Crystal; Space group; Method; Result
Ba2CaWO6 (barium calcium tungstate); Fm-3m; r2SCAN+rVV10+SOC; "unit cell volume 586.8 Å³; number of atoms in the cell 40"
Mg8Pt4Pd2ZnCu; P2/m; r²SCAN; "cell volume V 250.4 Å³; number of atoms in the cell 16"
Ba(IO3)2 (barium iodate); C2/c; GGA-PBE; "unit-cell volume (Z = 4) 711.4 Å³; volume per atom 19.76 Å³"
Zn2HgSeTe2; Imm2; PET-MAD-S 1.6 (machine-learned potential); "unit cell volume (Z = 2) 345.0 Å³; volume per atom 28.75 Å³"
Ga6Pd; P4/mmm; GGA-PBEsol; unit cell volume (Z = 1) 123.4 Å³
Ru5NiPd2; I4/mmm; r²SCAN; "volume of the unit cell (16 atoms) 216.1 Å³; volume per atom 13.51 Å³"
WSiC2; P-4m2; GGA-PBE; "unit cell volume 47.76 Å³; number of atoms in the cell 4"
TiPN3; Amm2; vdW-DF-cx; "unit cell volume 129.4 Å³; number of formula units Z 2"